DFT results

* C4Cl4S3 [P-1]: rVV10 volume of the conventional unit cell (22 atoms) 446.8 Å³, volume per atom 20.31 Å³
* tetragonal MgLaY [I4mm]: DFT-r2SCAN unit cell volume (24 atoms) 753.7 Å³, volume per atom 31.41 Å³
* Zr3AlC [Cmcm]: DFT-PBEsol cell volume V (20 atoms) 353.9 Å³, volume per atom 17.69 Å³
* orthorhombic In₃As₂N [Cmc2₁]: r2SCAN+rVV10+SOC conventional cell volume (Z = 4) 551.2 Å³, volume per atom 22.97 Å³